DFT (r2SCAN) predicts that Ca1 Si2 Sr2 [Immm] has a Sr 4d PDOS at EF (states/eV/Sr atom) of 0.088, a Ca 3d PDOS at EF (states/eV/Ca atom) of 0.093 and a Si 3p PDOS at EF (states/eV/Si atom) of 0.14.